First-principles data

Formula; Space group; System; Theory; Remark; Result
A-site-ordered perovskite Mn4Cu3TmO12; -; -; r²SCAN+U; -; "mean net atomic charge of Tm from Bader analysis 2.24 e; mean net atomic charge of Cu from Bader analysis 1.21 e; mean net atomic charge of Mn from Bader analysis 1.98 e; mean net atomic charge of O from Bader analysis -1.15 e"
W4Cr3CN6; P3m1; -; PBEsol; -; heat of formation -0.4 eV atom⁻¹
a-Ge25Se61S14 (at.%); -; -; r²SCAN with HSE06's shift; a learned potential made the glass; refractive index at 1550 nm 2.349
SnBi2Cs2S6; C2/m; -; r²SCAN shifted to the HSE06 gap with spin–orbit coupling; -; "refractive index n for 589 nm light polarised normal to (001) 2.78; refractive index n_a at 589 nm 3.35; n_b(589 nm) 3.39"
bulk Janus 3R-MoSeS; -; Nb incorporated on the Mo sublattice (Nb_Mo); HSE06; -; "(0/-) thermodynamic transition level above the valence band edge 0.08 eV; (0/-) thermodynamic transition level below the conduction band edge 1.30 eV"
WTaB; P4/mbm; -; HISS; -; theoretical electronic band gap 0.0 eV
Sn2InPt2PdY3; Amm2; -; r2SCAN; -; "In 5s orbital occupancy per atom 1.1; occupied In 5s band centre relative to E_F -6.04 eV; In 5p orbital occupancy per atom 2.3; occupied In 5p band centre relative to E_F -2.61 eV; Sn 5s orbital occupancy per atom 1.3; occupied Sn 5s band centre relative to E_F -7.93 eV"
stibnite Sb2S3; Pnma; Sb vacancy (V_Sb), 4c site (0.03, 0.25, 0.17), most favorable growth conditions for this defect; r²SCAN+rVV10 with HSE06 band edges; -; "ΔE_f(q = +3) with the Fermi energy at the VBM -0.21 eV; ΔE_f(q = +2) with the Fermi energy at the VBM -0.06 eV; ΔE_f(q = +1) with the Fermi energy at the VBM 0.20 eV; ΔE_f(q = 0) with the Fermi energy at the VBM 1.50 eV; ΔE_f(q = -1) with the Fermi energy at the VBM 1.96 eV; ΔE_f(q = -3) with the Fermi energy at the VBM 3.12 eV"
Ag (100) deposited on PdAs2 (100); -; -; r²SCAN+rVV10; -; "separation work 1.72 J m-2; shortest interatomic distance across the interface 2.51 Å; work function difference (Ag minus PdAs2) -0.814 eV"
Ni2CeSi2; I4/mmm; -; r2SCAN; -; magnetization M 0.1 μ_B/atom
BaTbAgS3; C2/m; -; r²SCAN+rVV10; -; elastic modulus c46 -2.8 GPa
a-Ge29Sb19Te23Se29 (at.%); -; -; r2SCAN; a learned potential made the glass; static dielectric constant ε_0 27.800
CGe13; I-4m2; -; LDA; -; density of states within about 0.4 eV of the Fermi energy 0.085 states/eV per atom
Au2Ag3Rb; P6/mmm; -; PBEsol; -; square-wire resistivity ρ (w = 8 nm, T = 300 K, SOC included) 15.8 uOhm cm
Y7C2NI12; P-1; -; r²SCAN with spin–orbit coupling; -; "spin splitting of the valence band 0.00 meV; valence-band spin-splitting coefficient α 0.00 eV Å; spin-splitting energy ΔE (CB) 0.00 meV; conduction band spin splitting parameter α_c 0.00 eV Å"
La3Ni2TaO9; P21/c; -; r²SCAN+U; -; "maximum local moment m_max 1.68 μ_B; saturation magnetic polarisation J_s 0.00 T; energy gain of the FM state over the most stable alternative spin configuration -52 meV per magnetic atom"
As3Se3O2; I4/mmm; -; r²SCAN+D3(BJ); -; V/N 18 Å³/atom
RuMg2Na2H8; Pbam; -; r2SCAN; -; heat of formation -0.4 eV atom⁻¹
AlNi2O4; I41/amd; Co incorporated on the Al sublattice (Co_Al), 1 in every 4 substituted; r2SCAN; -; "unit-cell edge length a 5.752 Å; unit-cell parameter c 8.039 Å; mean dopant–neighbour distance over the 4 closest atoms 1.919 Å; change in average atomic volume 0.425 %"
Zr2IrSi; P21/m; -; r2SCAN; -; "partial DOS of Zr 4d states at E_F per eV and Zr atom 1.08; partial DOS of Ir 5d states at E_F per eV and Ir atom 0.42; partial DOS of Si 3p states at E_F per eV and Si atom 0.37"
Cd4PbS4Se; R3m; on the lattice of Cd4HgS4Se; PBEsol; without LO-TO splitting; highest optical phonon frequency at Γ 322 cm^-1
VYbCa3O5; Cm; -; r²SCAN+U; -; "shear modulus 87 GPa; elastic modulus 213 GPa"
LaBa3; P-6m2; -; r2SCAN; -; "partial DOS of Ba 5d states at E_F per eV and Ba atom 0.97; partial DOS of La 5d states at E_F per eV and La atom 0.81; partial DOS of La 4f states at E_F per eV and La atom 0.17"
Sn3In2Mg3; Immm; -; SG4; -; density of states within about 0.2 eV of the Fermi energy 0.409 states/eV per atom